| crystal | space group | functional | result |
|---|---|---|---|
| LuMgScHfO6 | P21 | DFT-r2SCAN | cell volume V 229.6 Å³; number of formula units Z 2; volume per atom 11.48 Å³ |
| Ni<sub>13</sub>O<sub>20</sub> | P-1, triclinic | r2SCAN+U | cell volume (Z = 1) 302.6 Å³ |
| Ca<sub>2</sub>PtO<sub>4</sub> | Cmmm, orthorhombic | DFT-r2SCAN | volume of the conventional unit cell 201.7 Å³; number of formula units Z 2 |
| TiSiO<sub>4</sub> | Cmmm, orthorhombic | DFT (LDA) | unit-cell volume 106.0 Å³; number of formula units Z 2 |
| FeN<sub>4</sub> | P-1, triclinic | DFT-r2SCAN | unit cell volume (Z = 1) 37.27 Å³ |
| GaSbTe<sub>3</sub> | Cc, monoclinic | DFT-PBE | cell volume 720.4 Å³; number of atoms in the cell 20; volume per atom 36.02 Å³ |
| In<sub>2</sub>NP | R3m, rhombohedral | DFT-HSE06 | conventional cell volume (hexagonal axes, 24 atoms) 485.0 Å³ |
| Mo<sub>2</sub>SSe<sub>3</sub> | P3m1, trigonal | PBE+D3(BJ) | volume of the unit cell 114.6 Å³; number of formula units Z 1 |
| Ag7Ni2 | Fmmm | EAM (force field) | cell volume (Z = 4) 576.6 Å³ |
| Fe<sub>3</sub>Mo<sub>3</sub>Co | I4mm, tetragonal | DFT-PBEsol | unit cell volume 178.2 Å³; number of atoms in the cell 14 |
| PtGaTaTe<sub>5</sub> | C2/m, monoclinic | r2SCAN+rVV10 | volume of the unit cell (Z = 8) 1862 Å³ |
| Sr6Pb7Mn13O39 | P1 | DFT-HSE06 | volume of the unit cell 724.8 Å³; number of atoms in the cell 65; volume per atom 11.15 Å³ |
| Cu<sub>2</sub>CdPbTe<sub>4</sub> | I-42m, tetragonal | DFT-PBEsol | cell volume V 484.6 Å³; number of formula units Z 2 |
| FeGe2 | Fmmm | HISS | unit-cell volume 356.5 Å³; number of atoms in the cell 24; volume per atom 14.86 Å³ |
| CsNa<sub>2</sub>P<sub>11</sub> | P2<sub>1</sub>, monoclinic | DFT-r2SCAN | unit-cell volume (Z = 2) 770.6 Å³ |
| PbCu<sub>7</sub>In<sub>8</sub>Te<sub>16</sub> | I-4, tetragonal | HSEsol | cell volume V 1976 Å³; number of atoms in the cell 64 |